Computed values

| compound | space group | functional | conventional cell volume (160 atoms) [Å³] | volume per atom [Å³] |
|---|---|---|---|---|
| erbium aluminum garnet | Ia3̄d, cubic | rVV10 | 1765 | 11.03 |